Compound; System; Theory; DMFT spectral gap in the paramagnetic state [eV]; Largest long-lived local moment along one axis in paramagnetic DMFT [μB]; Highest DMFT-calculated instantaneous local moment along the quantization axis [μB]
Ruddlesden-Popper Sr2FeO4; double counting: following, kelvin: 600; PBEsol+DMFT at 600 K, paramagnetic; 0.0; 3.8; 3.93